DFT results

- Fe3Co4In (space group P4/mmm): DFT-r2SCAN cell volume 98.32 Å³, number of formula units Z 1
- ThOF2 (space group Pmmn, No. 59): MS0 volume of the unit cell 100.6 Å³, number of atoms in the cell 8
- PbGe9 (space group I-4m2, No. 119): DFT-r2SCAN unit cell volume 489.9 Å³, number of formula units Z 2, volume per atom 24.50 Å³
- SnAsS (space group P-1, No. 2): r²SCAN+rVV10 unit cell volume (Z = 2) 163.4 Å³
- NiAu6In2 (space group C2/m, No. 12): SevenNet-l3i5 (machine-learned potential) unit cell volume 327.6 Å³, number of formula units Z 2
- LiMnP (space group R-3m, No. 166): DFT-r2SCAN volume of the unit cell (hexagonal axes, Z = 6) 294.8 Å³, volume per atom 16.38 Å³
- GeSi2O6 (space group C2): DFT-PBE cell volume (18 atoms) 245.9 Å³
- Mo3W3Al8 (space group Amm2, No. 38): DFT-PBEsol cell volume V 423.1 Å³, number of atoms in the cell 28
- Pb2RuF8 (space group C2/m, No. 12): DFT-r2SCAN cell volume 356.8 Å³, number of formula units Z 2, volume per atom 16.22 Å³
- AuPdSb (space group P213, No. 198): OFR2 volume of the unit cell (12 atoms) 245.3 Å³
- Mg2LaS3 (space group P-3m1, No. 164): DFT-r2SCAN unit cell volume (6 atoms) 121.6 Å³
- CoPd2IrGe8 (space group C2): DFT-r2SCAN unit cell volume (24 atoms) 389.8 Å³
- Sc5N4 (space group R-3m): vdW-DF3-opt1 volume of the conventional unit cell (hexagonal axes) 342.5 Å³, number of atoms in the cell 27
- rhombohedral RbGeI3: DFT (LDA) (remark: doubtful) conventional cell volume (hexagonal axes, 15 atoms) 561.8 Å³, volume per atom 37.46 Å³
- Th5Pb4 (space group P63/mcm, No. 193): DFT-r2SCAN volume of the unit cell (18 atoms) 556.4 Å³
- YHf2Ru3 (space group P4/mmm, No. 123): DFT-r2SCAN volume of the conventional unit cell 106.2 Å³, number of atoms in the cell 6